Simulation summary

ZnCdB2As4 (space group #121)
functional: r²SCAN+rVV10
unit-cell volume (16 atoms): 286.7 Å³

Ta2AlLuO8 (space group #65)
functional: PBEsol
unit-cell volume: 275.5 Å³
number of atoms in the cell: 24
volume per atom: 11.48 Å³

Ru2TaIn (space group Fm-3m)
functional: r²SCAN+rVV10
unit-cell volume (16 atoms): 251.2 Å³

Ti2NbN3 (space group Immm)
functional: MACE-MPA-0 (machine-learned potential)
unit-cell volume: 119.7 Å³
number of atoms in the cell: 12
volume per atom: 9.975 Å³

AuAgCs2Br3Cl3 (space group #42)
functional: MACE-MPA-0 (machine-learned potential)
unit-cell volume (40 atoms): 1381 Å³

α-copper indium diselenide
functional: SevenNet-l3i5+D3(BJ) (machine-learned potential)
unit-cell volume: 390.6 Å³
number of atoms in the cell: 16

L12 GaNi3
functional: r2SCAN
unit-cell volume: 44.32 Å³
number of atoms in the cell: 4

Zn2CdMg2O5 (space group #160)
functional: PBE
unit-cell volume (hexagonal axes, 30 atoms): 394.5 Å³

AgPtIr2Mo4 (space group #25)
functional: PBEsol
unit-cell volume (8 atoms): 118.7 Å³
volume per atom: 14.84 Å³

MnUO4 (manganese uranate) (space group #60)
functional: r2SCAN
unit-cell volume (Z = 4): 300.2 Å³

Ag2Ni3Y (space group #191)
functional: HSE06
unit-cell volume (Z = 1): 96.03 Å³

NaCl-type cesium hydride
functional: r2SCAN
unit-cell volume (Z = 4): 259.9 Å³
volume per atom: 32.48 Å³

Al2Au2Ba3 (space group #71)
functional: r2SCAN
unit-cell volume: 454.9 Å³
number of formula units Z: 2

MgPt3 (space group #221)
functional: LAK
unit-cell volume: 62.87 Å³
number of atoms in the cell: 4

RhSn2 (space group I4/mcm)
functional: LAK
unit-cell volume: 250.3 Å³
number of atoms in the cell: 12

KTlO2 (space group P63/mmc)
functional: PBEsol
unit-cell volume: 124.6 Å³
number of formula units Z: 2
volume per atom: 15.58 Å³

Hg3Se2Te (space group #164)
functional: PET-OMat-S (machine-learned potential)
unit-cell volume (6 atoms): 156.1 Å³

Ti2CO2 (space group #58)
functional: r²SCAN+rVV10
unit-cell volume: 213.8 Å³
number of atoms in the cell: 20

PbCdSe2 (space group #99)
functional: rev-vdW-DF2
unit-cell volume: 110.3 Å³
number of formula units Z: 1

Sn2Zn4Rh8CdMg (space group #139)
functional: SevenNet-l3i5 (machine-learned potential)
unit-cell volume (32 atoms): 484.8 Å³

Zr5Hf2B4N4 (space group #166)
functional: r2SCAN
unit-cell volume (hexagonal axes, 45 atoms): 541.8 Å³

InSiS3 (space group R-3)
functional: r²SCAN+rVV10
unit-cell volume (hexagonal axes, 30 atoms): 651.9 Å³
volume per atom: 21.73 Å³

PdK2Te2 (space group #36)
functional: PBEsol
unit-cell volume (Z = 4): 655.5 Å³

GaZnAg6 (space group #187)
functional: r2SCAN
unit-cell volume (Z = 1): 133.5 Å³
volume per atom: 16.69 Å³

Mg3CTe (space group #221)
functional: PBEsol
unit-cell volume: 88.70 Å³
number of formula units Z: 1

CsGeO6I (space group P312)
functional: PBEsol+D3
unit-cell volume: 151.6 Å³
number of formula units Z: 1

BiCu3O2(SeO3)2I (space group Pmmn)
functional: r²SCAN+U+rVV10
unit-cell volume: 452.4 Å³
number of formula units Z: 2
volume per atom: 15.08 Å³

MoTi5 (space group #123)
functional: AM05
unit-cell volume: 97.49 Å³
number of atoms in the cell: 6

SnHfSi4CGe5 (space group #146)
functional: MACE-MPA-0 (machine-learned potential)
remark: doubtful: it relaxed to a cell whose proportions differ from the given one's by over 8%
unit-cell volume (hexagonal axes, 36 atoms): 696.3 Å³
volume per atom: 19.34 Å³

Ca5Nb3O12 (space group P-1)
functional: r2SCAN
unit-cell volume: 251.8 Å³
number of formula units Z: 1
volume per atom: 12.59 Å³

GaV5Sb2 (space group #140)
functional: r2SCAN
unit-cell volume: 522.2 Å³
number of formula units Z: 4

Sn30Mo2Ge15Si15Sb2 (space group #1)
functional: r2SCAN
unit-cell volume: 1809 Å³
number of formula units Z: 1